First-principles data

formula & symmetry & theory & result \\
\hline
A15 Cr3Os & - & DFT-r2SCAN & unit cell volume (8 atoms) 97.52 Å³; volume per atom 12.19 Å³ \\
Tl2TeS4 & #12 & r2SCAN+D4 & unit cell volume 376.9 Å³; number of atoms in the cell 14 \\
CeAsS & #129 & DFT-PBEsol & unit cell volume 124.6 Å³; number of atoms in the cell 6 \\
Cs3Sb2I9 & P-3m1 & rVV10 & unit cell volume (Z = 1) 642.7 Å³ \\
Ti6Sn2S & #189 & DFT-r2SCAN & unit cell volume (Z = 1) 154.6 Å³; volume per atom 17.18 Å³ \\
Pd8Au2Te & #12 & DFT-PBEsol & unit cell volume (Z = 2) 340.8 Å³ \\
CuNiCo2O4 & #10 & DFT-r2SCAN & unit cell volume 77.13 Å³; number of atoms in the cell 8; volume per atom 9.642 Å³ \\
Sc3BP4 & #160 & DFT-PBEsol & unit cell volume (hexagonal axes, Z = 3) 506.0 Å³ \\
YBi4Te2 & R-3m & r2SCAN+D4 & unit cell volume (hexagonal axes) 733.1 Å³; number of formula units Z 3; volume per atom 34.91 Å³ \\
NpO2(SeO3) & #11 & r2SCAN+rVV10 & unit cell volume (14 atoms) 204.5 Å³ \\
Ba2YS3 & #164 & DFT-r2SCAN & unit cell volume (6 atoms) 168.4 Å³ \\
NaTlNpCl5 & #15 & r2SCAN+U & unit cell volume 1057 Å³; number of formula units Z 4; volume per atom 33.04 Å³ \\